tetragonal ordered Hf$_{2.5}$Ti$_{0.5}$Rh$_2$ (P4/mmm, tetragonal) by DFT (PBEsol) -> cell volume V 172.3 Å³, number of atoms in the cell 10
Mn2CoSnN (P4/mmm) by r2SCAN meta-GGA -> cell volume V (5 atoms) 65.00 Å³, volume per atom 13.00 Å³